{"compound": "amorphous Si75H25 at 1.947 g/cm³", "method": "r²SCAN with HSE06's shift", "remark": "a learned potential made the glass; this method failed a lab check: refractive index", "refractive index at 633 nm": 3.499}
{"compound": "cubic Hf15N16", "space_group": "#229", "method": "r²SCAN+rVV10", "modulus of elasticity in shear [GPa]": 176, "Young's modulus of elasticity [GPa]": 435}
{"compound": "triclinic ordered Ba2Sr0.25Ca0.75WO6", "space_group": "#2", "method": "r²SCAN", "E_hull [meV per atom]": 2, "atomization energy per atom [eV per atom]": 6.16, "D_calc [g/cm^3]": 6.68, "formation energy with SOC [eV per atom]": -3.045}
{"compound": "monoclinic Sn2HfGeN4", "space_group": "#8", "method": "SevenNet-0 (machine-learned potential)", "lowest zone-centre optic mode frequency (negative when imaginary) [cm^-1]": 61.74}
{"compound": "orthorhombic gadolinium oxycarbonate (Gd2O2(CO3))", "space_group": "#63", "method": "r²SCAN", "Curie–Weiss θ [K]": -15}
{"compound": "alpha-zinc thioaluminate", "system": "vacancy on the aluminum sublattice (V_Al)", "method": "r²SCAN with HSE06 band edges", "remark": "further charges may be stable", "ε(+2/+3) − E_v [eV]": 0.19, "E_c − ε(+2/+3) [eV]": 3.25, "ε(+1/+2) − E_v [eV]": 0.67, "E_c − ε(+1/+2) [eV]": 2.76, "ε(-1/+1) − E_v [eV]": 1.37, "E_c − ε(-1/+1) [eV]": 2.06}
{"compound": "rhombohedral Rh3Pd2", "space_group": "#166", "method": "r²SCAN", "interband ε_2 at 0.5 eV": 255, "interband ε_2 at 0.75 eV": 127, "interband ε_2 at 1 eV": 62, "interband ε_2 at 1.25 eV": 46, "interband ε_2 at 1.5 eV": 39, "interband ε_2 at 2 eV": 24}
{"compound": "trigonal Bi2Ge2S5", "space_group": "#164", "method": "HSE06+D3", "calculated band gap [eV]": 0.83}
{"compound": "TiIrCuZn", "space_group": "F-43m", "method": "r²SCAN", "Ti 3d orbital occupancy per atom": 3.0, "band center ε_3d − E_F of occupied Ti states [eV]": -2.52, "Ir 5d orbital occupancy per atom": 8.2, "band center ε_5d − E_F of occupied Ir states [eV]": -3.16, "Cu 3d orbital occupancy per atom": 9.7, "band center ε_3d − E_F of occupied Cu states [eV]": -3.53}
{"compound": "Na3Ba2PaS6", "space_group": "C2/m", "method": "HSE", "calculated smallest valence-to-conduction band separation at the same k-point [eV]": 3.25, "calculated band gap in the presence of spin-orbit coupling [eV]": 3.17, "calculated direct gap E_g,dir with spin-orbit coupling included [eV]": 3.18}
{"compound": "triclinic MnAu8Al2", "space_group": "#2", "method": "r²SCAN", "V_zz(Mn) [×10²¹ V/m²]": 5.22, "η_Q(Mn)": 0.19, "magnitude of the Mn quadrupole coupling constant [MHz]": 41.6, "highest nuclear quadrupole resonance frequency of manganese [MHz]": 12.4, "V_zz(Al) [×10²¹ V/m²]": -0.85, "η_Q(Al)": 0.77}
{"compound": "tetragonal zinc silicate (Zn2SiO4)", "space_group": "#122", "system": "vacancy on the silicon sublattice (V_Si)", "method": "r²SCAN with HSE06 band edges", "zero-phonon energy for electron capture at a centre of charge +1 [eV]": 2.58, "Franck-Condon shift d_FC for capture of an electron by a center of charge +1 [eV]": 1.26, "mean energy of the phonons coupled to electron capture by a center of charge +1 [meV]": 49, "lower-bound estimate of the Huang–Rhys parameter S for electron trapping in charge state +1": 25.5, "classical barrier for nonradiative electron capture in the +1 charge state [eV]": 0.34, "peak emission energy E_em for electron capture at charge +1 (if radiative) [eV]": 1.32}
{"compound": "monoclinic NaInCr2O8·2H2O", "space_group": "#12", "system": "electron transport", "method": "r²SCAN + spin-orbit coupling", "thermopower at 300 K for a doping level of 1e+18 cm⁻³ [uV/K]": -750, "thermopower at 300 K for a doping level of 1e+19 cm⁻³ [uV/K]": -551, "thermopower at 300 K for a doping level of 1e+20 cm⁻³ [uV/K]": -354, "thermopower at 300 K for a doping level of 1e+21 cm⁻³ [uV/K]": -161}
{"compound": "tetragonal BaPtIn2Ge", "space_group": "#107", "method": "r²SCAN", "calculated band gap [eV]": 0.00}
{"compound": "monoclinic C7H7ClCoN2O4", "space_group": "#15", "method": "r²SCAN+rVV10 and HSE06", "low-frequency dielectric constant": 5.3}
{"compound": "orthorhombic Cs3TaS4", "space_group": "#62", "method": "r²SCAN+rVV10", "average phonon frequency of the Cs atoms [cm^-1]": 58, "average phonon frequency of the Ta atoms [cm^-1]": 149, "average phonon frequency of the S atoms [cm^-1]": 215}